DFT results

monoclinic Zn2HfO4 in C2/m by r²SCAN → 46 component of the elastic stiffness tensor in Voigt notation 9.6 GPa
orthorhombic Sr3Zn3Al2 in Cmcm by r²SCAN → 44 component of the elastic stiffness tensor in Voigt notation 19.3 GPa, 55 component of the elastic stiffness tensor in Voigt notation 28.5 GPa, 66 component of the elastic stiffness tensor in Voigt notation 23.6 GPa